| Formula | Symmetry | Functional | Result |
|---|---|---|---|
| Ca3Sn2PbTe6 | C2/m | r2SCAN-L | volume of the unit cell (Z = 2) 789.5 Å³ |
| CdSnAs<sub>2</sub> | Fdd2, orthorhombic | PBEsol | cell volume 891.7 Å³; number of atoms in the cell 32 |
| HfNb<sub>3</sub>Mo<sub>2</sub>C<sub>3</sub> | P3m1, trigonal | r2SCAN | volume of the conventional unit cell 124.2 Å³; number of atoms in the cell 9 |
| BeZn<sub>3</sub>S<sub>4</sub> | R3m, rhombohedral | PBEsol | volume of the unit cell (hexagonal axes, Z = 3) 431.0 Å³; volume per atom 17.96 Å³ |
| Hg<sub>6</sub>O<sub>3</sub>Br | P-1, triclinic | r2SCAN+D4 | unit cell volume (20 atoms) 469.0 Å³; volume per atom 23.45 Å³ |
| LaMoN<sub>3</sub> | P2<sub>1</sub>/m, monoclinic | PBEsol | cell volume V 165.1 Å³; number of formula units Z 2; volume per atom 16.51 Å³ |
| Cd5Hg3S7Se | R3m | PBE | conventional cell volume (hexagonal axes) 1291 Å³; number of formula units Z 3 |
| SnZr2NbO8 | P-4m2 | MACE-MPA-0 (machine-learned potential) | unit-cell volume (12 atoms) 140.5 Å³; volume per atom 11.71 Å³ |